Computed values

| compound | symmetry | system | theory | occupied surface-state level above the bulk VBM [eV] | mean of the two principal surface stresses (tension positive) [N/m] |
|---|---|---|---|---|---|
| IrBaF6 | R-3, no. 148 | (11-20) face, top layer F, then F, F and BaIr | r²SCAN | 0.36 | 0.7 |